formula & symmetry & system & observed & theory & remark & result \\
\hline
hexagonal Ne & P63/mmc & - & Ne (solid, Fm-3m): density = 1.446 g/cm³ (20 K) & r2SCAN+D3(BJ) & doubtful & mass per unit volume 2.106 g/cm^3; mean nearest-neighbor separation 2.821 Å; unit cell dimension a 2.821 Å; unit cell dimension c 4.618 Å; average Ne-site bond length (12 nearest neighbors) 2.823 Å \\
Na2PdIn2O6 & C2/m & - & - & r2SCAN meta-GGA & - & electron DOS effective mass 6.0 mₑ; 300 K effective density of conduction-band states N_C 3.7e+20 cm⁻³; energy distance from the lowest conduction band to the next 0.25 eV; hole mass 3.6 mₑ; density-of-states mass m_d* for holes 9.9 mₑ; effective density of states in the valence band at 300 K 7.8e+20 cm⁻³ \\
orthorhombic CdHg2Se3 & Cmc21 & - & - & HSE06 hybrid DFT & - & computed energy band gap 0.45 eV \\
tetragonal Ba2Ge4IrPt3 & P-4m2 & - & - & r2SCAN meta-GGA & - & ⟨V_Bader⟩(Ba) 23.4 Å³; ⟨V_Bader⟩(Ir) 22.8 Å³; ⟨V_Bader⟩(Pt) 23.8 Å³; ⟨V_Bader⟩(Ge) 16.4 Å³ \\
amorphous iron-yttrium-cobalt-gallium alloy (48 at.% Fe, 19 at.% Y, 17 at.% Co and 16 at.% Ga) & - & - & - & r2SCAN meta-GGA & a learned potential made the glass & mass density ρ_m 6.812 g/cm^3; energy of formation -0.069 eV per atom \\
monoclinic K2ReS4 & P21/m & - & - & r2SCAN+rVV10 & - & density of states at the Fermi level with spin-orbit coupling 0.41 per eV per atom \\
monoclinic Cd2K2O6Po & C2/m & - & - & r2SCAN+SOC & - & spin splitting of the valence band 0.00 meV; valence-band spin-splitting constant 0.00 eV Å; spin-orbit-induced spin splitting in the conduction band 0.00 meV; k-linear conduction-band spin-splitting coefficient 0.00 eV Å \\
CdZnO2 & Pna21 & Cd vacancy, in the growth that favours it most & - & r2SCAN with HSE06 band edges & - & formation energy (charge +4, Fermi level at VBM) 4.09 eV; formation energy (charge +2, Fermi level at VBM) 3.60 eV; formation energy (charge +1, Fermi level at VBM) 3.59 eV; formation energy (charge -1, Fermi level at VBM) 4.83 eV; formation energy (charge -2, Fermi level at VBM) 5.89 eV \\
rhombohedral ordered Ga0.5Al0.5Bi & R3m & - & - & r2SCAN+rVV10 & - & average QTAIM charge of Ga 0.30 e; average QTAIM charge of Al 1.55 e; average QTAIM charge of Bi -0.92 e \\
hexagonal AgSiZr & P-6m2 & - & - & GGA-PBEsol & - & bulk modulus B_0 142 GPa \\
Na2PbRh2O6 & C2/m & - & - & r2SCAN meta-GGA & - & hole effective mass at 4 degrees from the crystallographic a direction 2.3 mₑ; hole effective mass along the b axis 4.5 mₑ; hole effective mass at 4° from the c* axis 15 mₑ \\
film of rhombohedral LiPb(01-12) on wolframite-type InNbO4(010) & - & - & - & r2SCAN+rVV10 & - & smallest cross-interface atomic separation 1.92 Å; interface dipole barrier -0.31 eV \\
monoclinic Al11Mg17Si & Cm & - & - & r2SCAN meta-GGA & - & ρλ along the worst axis 23.7 ×10⁻¹⁶ Ω m² \\
trigonal Ag3O & P-31m & - & - & r2SCAN meta-GGA & - & modulus of elasticity in shear 31 GPa; elastic modulus 86 GPa \\
monoclinic Ag2CdS3SiTe & Pm & - & - & GGA-PBEsol & - & m_h* (harmonic average over directions) 0.714 mₑ; energy relative to the Cm ordering 6.179 meV atom⁻¹ \\
rhombohedral ordered ZnSe0.75S0.25 & R3m & CB electrons & - & r2SCAN+SOC & - & maximum PF/τ at 300 K 1.5 ×10¹⁰ W/(m K² s); maximum PF/τ at 600 K 4.2 ×10¹⁰ W/(m K² s); maximum PF/τ at 900 K 7.4 ×10¹⁰ W/(m K² s) \\